DFT results

| Formula | Space group | Theory | Remark | Result |
|---|---|---|---|---|
| Pb3ZrTi2O9 | Pm | PET-MAD-S 1.6 (machine-learned potential) | - | unit cell volume 202.0 Å³; number of atoms in the cell 15; volume per atom 13.46 Å³ |
| O | No. 63 | r2SCAN+rVV10 | - | unit cell volume (8 atoms) 87.03 Å³ |
| cubic CsPbBr3 | Pm-3m | r2SCAN+D3(BJ) | - | cell volume V 206.3 Å³; number of atoms in the cell 5 |
| Sc3C4 | No. 63 | r2SCAN | - | cell volume 338.0 Å³; number of formula units Z 4 |
| CsMn2PuCl8 | No. 148 | r2SCAN+U | - | unit cell volume (hexagonal axes, 36 atoms) 1092 Å³; volume per atom 30.33 Å³ |
| Hf4VN4 | I4/m | PET-OMat-S (machine-learned potential) | - | unit-cell volume (Z = 2) 221.3 Å³ |
| NaIrS2 | P-3m1 | rev-vdW-DF2 | - | unit cell volume (4 atoms) 72.70 Å³ |
| AuSn | No. 123 | WC | - | volume of the conventional unit cell (Z = 1) 42.66 Å³; volume per atom 21.33 Å³ |
| RuMnO4 | No. 65 | PBE | doubtful | unit-cell volume (12 atoms) 121.2 Å³ |
| Cu3Au-type PtNi3 | - | rSCAN | - | unit-cell volume 47.47 Å³; number of formula units Z 1; volume per atom 11.87 Å³ |
| PtSbAs | P213 | SevenNet-l3i5 (machine-learned potential) | - | volume of the conventional unit cell (12 atoms) 251.5 Å³; volume per atom 20.96 Å³ |
| Ti6WIr5 | Cmmm | PET-OMat-S (machine-learned potential) | - | cell volume 363.9 Å³; number of atoms in the cell 24 |
| Ta5V | No. 123 | r2SCAN+rVV10 | - | unit cell volume (Z = 1) 102.9 Å³ |
| Cu2MgSiS4 | No. 82 | r2SCAN | - | unit cell volume 298.1 Å³; number of formula units Z 2; volume per atom 18.63 Å³ |
| NaLiTa2S4 | No. 164 | PBEsol | - | unit-cell volume 130.5 Å³; number of atoms in the cell 8 |
| Na5BiO4 | No. 2 | r2SCAN | - | unit cell volume 308.6 Å³; number of atoms in the cell 20 |